Computed values

formula, space group, case, theory, remark, result
ZrCoIn, "P-62m, No. 189", -, DFT-r2SCAN, -, magnetic moment per atom 0.1 μ_B/atom
2-manganese tetraphosphide, -, "Se at the P position, crystallographic site 2i, (x, y, z) = (0.3, 0.65, 0.42)", r²SCAN with HSE06 band edges, further charges may be stable, (1+/0) charge transition level above the VBM 1.11 eV; (1+/0) charge transition level below the CBM 0.42 eV